crystal & symmetry & method & result \\
\hline
K2SbI6 & P21/c & r²SCAN+rVV10 & volume of the unit cell 731.9 Å³; number of formula units Z 2 \\
YTa2N4 & Pnma & r2SCAN & unit cell volume 328.2 Å³; number of atoms in the cell 28 \\